Simulation summary

MACE-MPA-0 (machine-learned potential) run on PdAsS (space group P2₁3), Br incorporated on the S sublattice, 1 out of 8 finished: energy of substitution = 0.71 eV
vdW-DF2 run on AgCuHgSiSe₄ (space group I4̄), Ga incorporated on the Hg sublattice, 1 out of 4 (remark: doubtful: it includes the strain energy of another functional's geometry) finished: energy of substitution = -0.76 eV
r2SCAN+rVV10 run on CuBiO₂ (space group Immm), P incorporated on the O sublattice, 1 out of 16 finished: energy of substitution = 4.11 eV
DFT-HSE06 run on In2GaAs2Sb (space group P1), Zn substituting for Ga (next to 3 As and 1 Sb), 1 in 6 finished: energy of substitution = 0.56 eV
DFT-PBEsol run on ScZrIn (space group P6₃/mmc), Sn incorporated on the In sublattice, 1 out of 12 finished: energy of substitution = -0.80 eV
PET-OMAD-S (machine-learned potential) run on Y₆PtIn₂ (space group P6̄2m), Hf incorporated on the Y sublattice (14-fold site), 1 out of 18 finished: energy of substitution = 0.38 eV
DFT-PBEsol run on LaZnGa₃ (space group I4mm), Ge incorporated on the Ga sublattice (5-fold site), 1 out of 15 finished: energy of substitution = 0.28 eV
DFT-r2SCAN run on ScCuGa₂ (space group Cmcm), Ag incorporated on the Cu sublattice, 1 out of 8 finished: energy of substitution = 0.53 eV
DFT-r2SCAN run on Rb6HgS4 (space group P63mc), P substituting for S (8-fold site), 1 in 16 finished: energy of substitution = 2.83 eV
DFT-HSE06 run on Cu₂HgSnS₄ (space group I4̄2m), Se incorporated on the Sn sublattice, 1 out of 5 (remark: doubtful: it includes the strain energy of another functional's geometry) finished: energy of substitution = 3.45 eV
DFT-r2SCAN run on ScIn₃Al₄N₈ (space group P3m1), Ge incorporated on the In sublattice (site 3 of 3), 1 out of 9 finished: energy of substitution = -0.27 eV
DFT (LDA) run on SrY2O4 (space group Fd-3m), In substituting for Y, 1 in 8 (remark: doubtful: it includes the strain energy of another functional's geometry) finished: energy of substitution = 5.29 eV